Simulation summary

- MnGa [R-3m, rhombohedral], at a temperature of 300 K: r2SCAN (remark: metallic, and in good metals electrons carry most of the heat; the lattice part leaves out scattering by electrons, so may be too high) lattice thermal conductivity 1.6 W/(m·K), isotope-pure lattice thermal conductivity (LTC) 1.6 W/(m·K), lattice thermal conductivity of a polycrystal with 100 nm grains 1.3 W/(m·K), phononic thermal diffusivity 0.60 mm²/s, constant-volume heat capacity 2.68 MJ/(m³ K), heat-capacity-weighted anharmonic linewidth (% of frequency) 2.4
- GeSb [C2/m], at 600 K: r2SCAN+rVV10 lattice thermal conductivity along the a axis 1.7 W/(m·K), lattice contribution to the b-axis thermal conductivity 5.9 W/(m·K), phonon thermal conductivity parallel to c 2.1 W/(m·K)
- Al2GeO4F2 [Pnma], at 300 K: r2SCAN lattice thermal conductivity 22 W/(m·K), isotope-pure lattice thermal conductivity (LTC) 22 W/(m·K), lattice thermal conductivity of a polycrystal with 100 nm grains 11 W/(m·K), phononic thermal diffusivity 7.8 mm²/s, constant-volume heat capacity 2.78 MJ/(m³ K), heat-capacity-weighted anharmonic linewidth (% of frequency) 0.69
- BaLa2CoS5 [I4/mcm], at 600 K: r2SCAN lattice thermal conductivity 0.86 W/(m·K), isotope-pure lattice thermal conductivity (LTC) 0.86 W/(m·K), lattice thermal conductivity of a polycrystal with 100 nm grains 0.76 W/(m·K), phononic thermal diffusivity 0.51 mm²/s, constant-volume heat capacity 1.69 MJ/(m³ K), heat-capacity-weighted anharmonic linewidth (% of frequency) 6.9